DFT results

Within r2SCAN+rVV10, lithium technetium bromide (LiTc2Br8) (P1) is found to have an energy above hull of 20 meV/atom, a cohesive energy of 3.19 eV/atom and a density of 4.77 g/cm³.
Lu(SeO3)F (P21/m) was studied in DFT-r2SCAN, where its energy above hull equals 2 meV/atom, its cohesive energy equals 5.25 eV/atom and its density equals 5.56 g/cm³.
Within DFT-r2SCAN, potassium mercury fluoride (K6HgF8) (R-3) is found to have an energy above hull of 36 meV/atom, a cohesive energy of 3.49 eV/atom, a density of 3.63 g/cm³ and a formation energy with spin-orbit coupling of -2.647 eV/atom.
Within r2SCAN+U+rVV10, Ti2IBr3 (Pmn21) is found to have an energy above hull of 11 meV/atom, a density of 4.35 g/cm³ and a formation energy with spin-orbit coupling of -1.335 eV/atom.
lithium niobium iron germanide (LiNbFeGe) (F-43m) was studied in DFT-r2SCAN, where its energy above hull equals 132 meV/atom, its cohesive energy equals 4.37 eV/atom and its density equals 7.52 g/cm³.
Within r2SCAN+rVV10, cesium samarium thulium selenide (Cs3Sm2TmSe6) (C2/m) (remark: 4f levels left out) is found to have an energy above hull of 3 meV/atom and a density of 5.73 g/cm³.
barium tantalum nitride (Ba2TaN3) (Cmce) was studied in DFT-r2SCAN, where its energy above hull equals 0.0 meV/atom, its cohesive energy equals 5.72 eV/atom, its density equals 6.76 g/cm³ and its formation energy with spin-orbit coupling equals -1.316 eV/atom.
3R-MoS2 (R3m) was studied in r2SCAN+rVV10, where its energy above hull equals 0.0 meV/atom, its cohesive energy equals 5.04 eV/atom and its density equals 4.91 g/cm³. In experiments on it, the density is 5.0098 g/cm³ (3R, single crystal). In experiments on MoS2 (P63/mmc), the cohesive energy is 5.13 eV per atom (heats of formation).
barium silver chromium oxide (BaAgCr2O8) (P-1) was studied in DFT-r2SCAN, where its energy above hull equals 56 meV/atom, its cohesive energy equals 4.75 eV/atom and its density equals 4.66 g/cm³.
silver niobium chloride (AgNbCl6) (C2/m) was studied in r2SCAN+rVV10, where its energy above hull equals 36 meV/atom, its cohesive energy equals 3.54 eV/atom and its density equals 3.43 g/cm³.
Sc2GeO5 (C2/c) was studied in DFT-r2SCAN, where its energy above hull equals 0.0 meV/atom, its cohesive energy equals 6.39 eV/atom and its density equals 3.97 g/cm³.
Within r2SCAN+rVV10, SbBrF8 (Pcca) is found to have an energy above hull of 0.0 meV/atom, a cohesive energy of 3.02 eV/atom, a density of 3.94 g/cm³ and a formation energy with spin-orbit coupling of -1.881 eV/atom. When SbBrF8 (orthorhombic) is measured, the density is 3.65 g/cm³ (single crystal, X-ray density, single-crystal X-ray diffraction). When SbBrF8 (phase not stated) is measured, the formation enthalpy is -1773 kJ/mol.
Within r2SCAN+rVV10, copper cadmium chloride (CuCd2Cl6) (C2/m) is found to have an energy above hull of 37 meV/atom, a cohesive energy of 2.81 eV/atom and a density of 3.97 g/cm³.
NaCuSe (P4/nmm) was studied in DFT-r2SCAN, where its energy above hull equals 41 meV/atom, its cohesive energy equals 3.22 eV/atom and its density equals 4.90 g/cm³.
V5CdTl4O15Cl (P4) was studied in DFT-r2SCAN, where its energy above hull equals 0.0 meV/atom, its cohesive energy equals 5.06 eV/atom, its density equals 5.30 g/cm³ and its formation energy with spin-orbit coupling equals -2.081 eV/atom.
GdInO3 (gadolinium indate) (Pnma) was studied in DFT-r2SCAN, where its energy above hull equals 26 meV/atom, its cohesive energy equals 5.75 eV/atom and its density equals 8.05 g/cm³.
thallium tungsten bromide (Tl2WBr8) (C2/m) was studied in r2SCAN+rVV10, where its energy above hull equals 87 meV/atom, its cohesive energy equals 2.87 eV/atom, its density equals 5.35 g/cm³ and its formation energy with spin-orbit coupling equals -0.575 eV/atom.
Within r2SCAN+rVV10, C13H10N2O2 (P-1) is found to have an energy above hull of 234 meV/atom, a cohesive energy of 5.26 eV/atom and a density of 1.44 g/cm³.
CsAgAsSe3 (C2/m) was studied in r2SCAN+rVV10, where its energy above hull equals 47 meV/atom, its cohesive energy equals 3.02 eV/atom and its density equals 5.05 g/cm³.
FeBaSi4O10 (P4/nmm) was studied in r2SCAN+U, where its energy above hull equals 10 meV/atom and its density equals 3.36 g/cm³. Experiment gives FeBaSi4O10 (gillespite, P4/ncc) a density of 3.33 g/cm³.
Within DFT-r2SCAN, ZnInGaSeS3 (P1) is found to have an energy above hull of 12 meV/atom, a cohesive energy of 3.42 eV/atom and a density of 4.27 g/cm³.
Within DFT-r2SCAN, LuNaSiO4 (Pnma) is found to have an energy above hull of 0.0 meV/atom, a cohesive energy of 6.26 eV/atom and a density of 5.45 g/cm³.
Sr4GeN4 (C2/c) was studied in DFT-r2SCAN, where its energy above hull equals 24 meV/atom, its cohesive energy equals 4.12 eV/atom and its density equals 4.87 g/cm³.
thallium lanthanum indium sulfide (Tl4La3InS8) (R-3m) was studied in r2SCAN+rVV10, where its energy above hull equals 56 meV/atom, its cohesive energy equals 4.52 eV/atom, its density equals 6.02 g/cm³ and its formation energy with spin-orbit coupling equals -1.396 eV/atom.